Ni₂ErSi₂ (space group I4/mmm) / phonons alone in r2SCAN, at 300 K / electron λ$_{mfp}$ (300 K, r2SCAN) 6.9 nm
BaGdO$_3$ (space group Imma) / DFT-r2SCAN / minimum Gd–O interatomic distance 2.22 Å / minimum Ba–O interatomic distance 2.69 Å
spinel CdCr2Se4 (space group Fd-3m) / MS2 / modulus of elasticity in shear (isotropic) 28.6 GPa / orientation-averaged Young's modulus 76.0 GPa / isotropic transverse contraction ratio 0.331 / C$_{11}$ 99.8 GPa / C$_{12}$ 62.3 GPa / C$_{13}$ 62.3 GPa
CsRbHfO3 (space group P21/m) / DFT-r2SCAN / bulk modulus K 47 GPa
B$_4$NP$_2$As (space group Pmm2) / DFT-HSE06 / formation energy -0.2 eV per atom
Zr$_{10}$Al$_6$O (space group P-31m), (0001) facet, terminated by a half layer of Zr over Zr$_3$Al$_3$ / DFT-r2SCAN / E$_{surf}$ 1.7 J/m2
MAX-phase Ti$_2$AlN (0001) covered by cubic V$_3$Sb (100) / r2SCAN+rVV10 / work of separation (WoS) 3.98 J/m2 / shortest nearest-neighbor distance across the interface 2.15 Å / Φ(V$_3$Sb) − Φ(Ti$_2$AlN) -1.29 eV
NaBa$_3$PdO$_6$ (space group R-3c) / DFT-r2SCAN (remark: may be too low, without LO-TO splitting) / frequency of the highest phonon mode 549 cm-1